First-principles data

Q: What does HSE06+D3(BJ) give for C7H3F2Bi (P2_1/m, No. 11)?
A: The cell volume is 340.1 Å³ and the number of atoms in the cell is 26.

Task: estimate the HSE06 result for CuMn15Se15At (Cm).
Answer: unit-cell volume (Z = 2) 1671 Å³ and volume per atom 26.11 Å³

Task: estimate the PET-MAD-S 1.6 (machine-learned potential) result for Ga2AlAs2Sb (P3m1).
Answer: volume of the unit cell (6 atoms) 148.9 Å³ and volume per atom 24.81 Å³

Task: estimate the rVV10 result for C22H14N2 (P2_1/c, No. 14).
Answer: unit cell volume (76 atoms) 692.5 Å³ and volume per atom 9.111 Å³

Q: What does BLYP give for Rb2LaBiTe2S2 (P2/m, No. 10)?
A: The conventional cell volume (Z = 1) is 307.4 Å³.

Q: What does PET-OMat-S (machine-learned potential) give for NiFe7N2 (P4/mmm, No. 123)?
A: The volume of the conventional unit cell (Z = 1) is 108.6 Å³.

Task: estimate the r²SCAN result for Nb4Ru (C2/m, No. 12).
Answer: conventional cell volume (10 atoms) 170.1 Å³

Q: What does PBEsol give for V5C4 (I4/m, No. 87)?
A: The conventional cell volume (18 atoms) is 172.4 Å³.